Simulation summary

Al4Ag4Sr3 (#217) | r²SCAN | energy above the convex hull: 23 meV/atom | cohesive energy Ec: 3.11 eV atom⁻¹ | DOS at the Fermi level: 0.89 per eV per atom | band value of the electronic specific heat coefficient: 23.1 mJ/(mol K²) | crystal density: 4.99 g cm⁻³
amorphous ZrO2-MgO-La2O3 (31.2 mol% MgO and 7.5 mol% La2O3, balance ZrO2) | r²SCAN+rVV10 (remark: a learned potential made the glass) | vibrational entropy (300 K): 2.31 k_B per atom | E_ZPE: 66.3 meV/atom
Ca2Pd12Si7 (P-3) | r²SCAN | energy above the convex hull: 0.0 meV/atom | cohesive energy Ec: 4.86 eV atom⁻¹ | DOS at the Fermi level: 0.33 per eV per atom | band value of the electronic specific heat coefficient: 16.2 mJ/(mol K²) | crystal density: 7.86 g cm⁻³
La6As5 (#12) | r²SCAN+rVV10 | energy above the convex hull: 19 meV/atom | cohesive energy Ec: 5.35 eV atom⁻¹ | DOS at the Fermi level: 0.47 per eV per atom | band value of the electronic specific heat coefficient: 12.2 mJ/(mol K²) | crystal density: 5.79 g cm⁻³
ScY2Si2 (#127) | r²SCAN | energy above the convex hull: 0.0 meV/atom | cohesive energy Ec: 5.15 eV atom⁻¹ | DOS at the Fermi level: 0.54 per eV per atom | band value of the electronic specific heat coefficient: 6.35 mJ/(mol K²) | crystal density: 4.15 g cm⁻³
NiMoP8 (#163) | r²SCAN | energy above the convex hull: 17 meV/atom | cohesive energy Ec: 4.05 eV atom⁻¹ | DOS at the Fermi level: 0.14 per eV per atom | band value of the electronic specific heat coefficient: 3.3 mJ/(mol K²) | crystal density: 4.53 g cm⁻³
MoOI3Cl (#8) | PBEsol+DMFT | electronic specific heat coefficient Cel/T: 3.210 mJ/(mol K²)
Sc6ZnAl3 (P21/m) | r²SCAN | energy above the convex hull: 37 meV/atom | cohesive energy Ec: 4.01 eV atom⁻¹ | DOS at the Fermi level: 0.76 per eV per atom | band value of the electronic specific heat coefficient: 17.8 mJ/(mol K²) | crystal density: 3.41 g cm⁻³
Ca2Pd4P3 (I-4m2) | r²SCAN | energy above the convex hull: 0.0 meV/atom | cohesive energy Ec: 4.39 eV atom⁻¹ | DOS at the Fermi level: 0.34 per eV per atom | band value of the electronic specific heat coefficient: 7.20 mJ/(mol K²) | crystal density: 6.17 g cm⁻³
ordered ZnSe0.2S0.8 (#156) | r²SCAN | heat capacity Cv at 50 K: 12.6 J/(mol K) | heat capacity Cv at 100 K: 27.0 J/(mol K) | heat capacity Cv at 200 K: 41.2 J/(mol K) | heat capacity Cv at 298 K: 45.6 J/(mol K) | heat capacity Cv at 600 K: 48.8 J/(mol K) | heat capacity Cv at 1000 K: 49.4 J/(mol K)
Ru7Zr4Ge6 (#229) | r²SCAN | energy above the convex hull: 0.0 meV/atom | cohesive energy Ec: 5.98 eV atom⁻¹ | DOS at the Fermi level: 0.24 per eV per atom | band value of the electronic specific heat coefficient: 9.7 mJ/(mol K²) | crystal density: 9.30 g cm⁻³
amorphous Co62B23Zr9Mo6 | r²SCAN (remark: a learned potential made the glass) | vibrational entropy (300 K): 3.08 k_B per atom | E_ZPE: 49.1 meV/atom
Sn2Ni3Li3 (#160) | r²SCAN | energy above the convex hull: 15 meV/atom | cohesive energy Ec: 3.43 eV atom⁻¹ | DOS at the Fermi level: 0.42 per eV per atom | band value of the electronic specific heat coefficient: 8.00 mJ/(mol K²) | crystal density: 6.60 g cm⁻³ | formation energy E_f calculated with spin–orbit coupling (SOC): -0.280 eV atom⁻¹
Ga2MgGeN4 (#121) | r²SCAN | lowest optical phonon frequency at Γ (imaginary shown as negative): 210.9 cm⁻¹ | mean coefficient of linear thermal expansion at T = 300 K: 3.802 ×10⁻⁶ K⁻¹ | mean Gruneisen parameter ⟨γ⟩ (300 K): 0.806 | isobaric heat capacity at 300 K: 138.24 J/(mol K) | S(298.15 K): 120.32 J/(mol K)
TlCo2Se2 (101) (#139), 3.6 Å slab | PBEsol+DMFT | electronic specific heat coefficient Cel/T: 27.815 mJ/(mol K²)
TaNi7 (C2/m) | PBEsol+DMFT | electronic specific heat coefficient Cel/T: 35.040 mJ/(mol K²)